Formula  Symmetry  Theory  Unit cell volume (5 atoms) [Å³]
CaAl2Si2  P-3m1, #164  SCAN  105.2